According to r²SCAN, ZrCu2Ga2 (I4/mmm) has an absolute value of eQV_zz/h at the copper nucleus of 0.432 MHz, a frequency of the uppermost Cu NQR line of 0.216 MHz, an electric field gradient Vzz at Ga of 2.17 ×10²¹ V/m², a Ga-site field-gradient asymmetry parameter of 0.00, an absolute value of eQV_zz/h at the gallium nucleus of 8.99 MHz and a frequency of the uppermost Ga NQR line of 4.50 MHz.
According to r2SCAN+rVV10, CsLiCd2Br6 (C2/c) has an absolute value of eQV_zz/h at the lithium nucleus of 0.085 MHz, a frequency of the uppermost Li NQR line of 0.043 MHz, an electric field gradient Vzz at Cd of -6.54 ×10²¹ V/m² and a Cd-site field-gradient asymmetry parameter of 0.30.
At the r2SCAN+rVV10 level, orthorhombic Rb2MnSnTe4 (Fddd) shows an absolute value of eQV_zz/h at the manganese nucleus of 5.01 MHz, a frequency of the uppermost Mn NQR line of 1.48 MHz, an electric field gradient Vzz at Sn of -0.88 ×10²¹ V/m², a Sn-site field-gradient asymmetry parameter of 0.42, an electric field gradient Vzz at Te of 46.7 ×10²¹ V/m² and a Te-site field-gradient asymmetry parameter of 0.39.
At the r2SCAN+rVV10 level, orthorhombic (H3O)SO3Cl (Pnma) shows an absolute value of eQV_zz/h at the chlorine nucleus of 66.9 MHz and a frequency of the uppermost Cl NQR line of 33.4 MHz.